Simulation summary

## alpha-nickel monosulfide
GGA-PBEsol results
theoretical density: 5.914 g cm⁻³
avg. NN distance rNN: 2.340 Å
lattice parameter a: 3.405 Å
c: 5.077 Å
average distance from the S site to its 6 nearest neighbors: 2.340 Å
experiment: density = 5.5 g/cm³ (NiAs type), a = 9.616 Å (hexagonal)